Computed values

orthorhombic PdSn3 in Cmce, Pd/Sn site exchange, charge: 0; r2SCAN; formation energy of a close antisite pair: 1.64 eV
Mg5CdO6 in C2/m, Cd and Mg on each other's sites, charge: 0; r2SCAN; formation energy of a close antisite pair: 0.01 eV
cubic RhSbS in P213, Rh/Sb site exchange, charge: 0; r2SCAN; formation energy of a close antisite pair: 4.90 eV
Sc5Se6 in C2/m, Sc and Se on each other's sites, charge: 0; r2SCAN (remark: ends as another defect, in which an exchanged atom lies far from the site that it was given); formation energy of a close antisite pair: 5.91 eV
Cu2GaAlO4 in P-3m1, Al and Ga on each other's sites, charge: 0; r2SCAN; formation energy of a close antisite pair: -0.09 eV
tetragonal AgMn2InTe4 in I-42m, In/Mn site exchange, charge: 0; r2SCAN+rVV10; formation energy of a close antisite pair: 0.26 eV
Sr3Al2Si2 in Immm, Al and Si on each other's sites, charge: 0; r2SCAN; formation energy of a close antisite pair: 0.45 eV
tetragonal Mn2FeAl3 in P4/mmm, Fe/Mn site exchange, charge: 0; r2SCAN; formation energy of a close antisite pair: 0.31 eV
Sb16Se21S3 in P-1, S and Se on each other's sites, charge: 0; r2SCAN+rVV10; formation energy of a close antisite pair: -0.02 eV
hexagonal LaAuGe in P63mc, Au/Ge site exchange, charge: 0; r2SCAN; formation energy of a close antisite pair: 0.79 eV
Ruddlesden-Popper bilayer calcium ruthenate, Ca/Ru site exchange, charge: 0; r2SCAN; formation energy of a close antisite pair: 2.15 eV
trigonal Ti10Ga6C in P-31m, Ga/Ti site exchange, charge: 0; r2SCAN; formation energy of a close antisite pair: 2.02 eV
MgB2C2 in Cmce, B and Mg on each other's sites, charge: 0; r2SCAN (remark: ends as another defect, in which an exchanged atom lies far from the site that it was given); formation energy of a close antisite pair: 5.36 eV
orthorhombic Mn3Sn2 in Pnma, Mn/Sn site exchange, charge: 0; r2SCAN; formation energy of a close antisite pair: 1.44 eV
Lu2Si2O7 in C2/m, Lu and Si on each other's sites, charge: 0; r2SCAN; formation energy of a close antisite pair: 4.27 eV
monoclinic OsSbSe in P21/c, Os/Sb site exchange, charge: 0; r2SCAN; formation energy of a close antisite pair: 5.36 eV
triclinic Fe3Al2Si3 in P-1, Al/Si site exchange, charge: 0; r2SCAN; formation energy of a close antisite pair: 0.26 eV
monoclinic BaSb2 in P21/m, Ba/Sb site exchange, charge: 0; r2SCAN+rVV10 (remark: ends as another defect, in which an exchanged atom lies far from the site that it was given); formation energy of a close antisite pair: 2.24 eV
chalcopyrite silver thioaluminate in I-42d, Ag/Al site exchange, charge: 0; r2SCAN; formation energy of a close antisite pair: 2.16 eV
tetragonal CaCu4Al8 in I4/mmm, Al/Cu site exchange, charge: 0; r2SCAN; formation energy of a close antisite pair: 0.47 eV
alpha-copper dinitrate, N/O site exchange, charge: 0; r2SCAN (remark: ends as another defect, in which an exchanged atom lies far from the site that it was given); formation energy of a close antisite pair: 4.23 eV
delta-WN in P-6m2, N and W on each other's sites, charge: 0; r2SCAN (remark: ends as another defect, in which an exchanged atom lies far from the site that it was given); formation energy of a close antisite pair: 4.50 eV
tetragonal barium triselenide (BaSe3) in P-421m, Ba/Se site exchange, charge: 0; r2SCAN+rVV10 (remark: ends as another defect, in which an exchanged atom lies far from the site that it was given); formation energy of a close antisite pair: 3.16 eV
tetragonal Zn2SnGeN4 in I-4, Ge/Sn site exchange, charge: 0; r2SCAN; formation energy of a close antisite pair: 0.17 eV